compound & space group & case & functional & remark & calculated band gap Eg [eV] & expt. \\
\hline
intermetallic NiAg2In & I4/mmm, #139 & constrained to the AuAg2In lattice & hybrid DFT (HSE06) & - & 0.00 & - \\
ordered Sn1.5Si1.5Pb & Amm2, #38 & - & HISS & - & 0.00 & - \\
intermetallic La2Ir3PdGa4 & P-4m2, #115 & - & DFT (r2SCAN) & - & 0.00 & - \\
titanium monoselenide (TiSe) & P-6m2, #187 & - & hybrid DFT (HSE06) & - & 0.00 & - \\
intermetallic Mg2PtSn & P63/mmc, #194 & - & hybrid DFT (HSE06) & - & 0.00 & - \\
Ag4RuO5 & C2/c & - & DFT (r2SCAN) & - & 0.00 & - \\
trigonal tellurium & - & - & optB86b-vdW & - & 0.00 & band gap 0.33 eV (0 K, direct) \\
AcBeBrF4 & C2/m, #12 & - & hybrid DFT (HSE06) & - & 5.29 & - \\
Cu2HgZn2Si2Te8 & P-4, #81 & - & hybrid DFT (HSE06) & - & 1.39 & - \\
scandium trialuminide (ScAl3) & R-3m, #166 & - & DFT-LDA & - & 0.00 & - \\
K4PtP2S8 & P-1 & - & B3LYP & - & 3.54 & - \\
cerium scandium cadmium hydride (CeScCdH7) & Immm, #71 & - & r2SCAN+rVV10 & - & 0.36 & - \\
rubidium magnesium indium bromide (RbMgInBr6) & P-31c, #163 & - & r2SCAN+rVV10 & - & 3.45 & - \\
K2CaSnGeS4 & Cm, #8 & - & hybrid DFT (HSE06) & - & 1.52 & - \\
intermetallic Hf2Pd4Cu3 & C2/m, #12 & - & DFT (r2SCAN) & - & 0.00 & - \\
titanium tantalum nitride (Ti4TaN5) & Immm, #71 & - & DFT (r2SCAN) & - & 0.00 & - \\
B2PSb & Pmc21, #26 & - & hybrid DFT (HSE06) & - & 0.89 & - \\
barium copper arsenide (BaCu4As2) & Cmmm, #65 & - & MS-PBEl & - & 0.00 & - \\
ZnHfPtPd & F-43m & on the lattice of MgHfPtPd & vdW-DF-cx & - & 0.00 & - \\
Sn2ClF5 & I4mm & on the lattice of Pb2ClF5 & evGW0@PBEsol & - & 5.48 & - \\
Zr5Te8 & C2/m & - & hybrid DFT (HSE06) & - & 0.00 & - \\
niobium tungsten nickel germanide (NbWNi2Ge2) & Pmn21, #31 & - & DFT (PBEsol) & - & 0.00 & - \\
ordered NdIn0.5Al0.5 & P4/mmm, #123 & - & hybrid DFT (HSE06) & doubtful: the cell isn't fully relaxed & 0.00 & - \\
palladium tin selenide (PdSnSe4) & C2/m, #12 & - & HSE06+D3 & - & 0.43 & - \\
ordered AlSb0.875As0.125 & Fmm2, #42 & - & GW (G0W0 from r2SCAN) & - & 1.79 & - \\
Sn9Si2C & P3m1 & -2.4% uniaxial strain along [1-100] & hybrid DFT (HSE06) & - & 0.00 & - \\
TaW2Ti & Imm2 & on the lattice of TaW2Mo & DFT (r2SCAN) & - & 0.00 & - \\
C8H6BrN3O2 & P-1 & +2.4% biaxial strain in the (001) plane & DFT-LDA & - & 2.76 & - \\
strontium tantalum arsenide (Sr3TaAs4) & Pnma, #62 & - & hybrid DFT (HSE06) & - & 0.00 & - \\
Ti5IrGa2 & I4/mmm & - & DFT (r2SCAN) & - & 0.00 & - \\
intermetallic Ti3Zn5 & Pmmm, #47 & - & AM05 & - & 0.00 & - \\
intermetallic ScPt2Ga & P63/mmc, #194 & - & r2SCAN+SOC & - & 0.00 & - \\